Calculated properties

Within DFT (r2SCAN), AuAg₃Ca₂ [R3̄m, no. 166] (keeping the Ca₂Pd₃Au lattice) is found to have a mean nearest-neighbor separation of 2.882 Å and an average nearest-neighbor distance at the 6-coordinate Ag site of 2.741 Å.